DFT results

## Ba5Mo2N7 (P-1)
r2SCAN meta-GGA results
elastic stiffness C11: 101 GPa
elastic stiffness C12: 44.2 GPa
elastic stiffness C13: 46.5 GPa
elastic stiffness C22: 103 GPa
elastic stiffness C23: 42.1 GPa
elastic stiffness C33: 100 GPa

## ScRhPdGa (I-4m2)
r2SCAN meta-GGA results
Sc 3d orbital occupancy per atom: 1.8
EF-referenced center of mass of the occupied Sc 3d partial DOS: -2.88 eV
Rh 4d orbital occupancy per atom: 8.4
EF-referenced center of mass of the occupied Rh 4d partial DOS: -2.72 eV
Pd 4d orbital occupancy per atom: 9.2
EF-referenced center of mass of the occupied Pd 4d partial DOS: -3.95 eV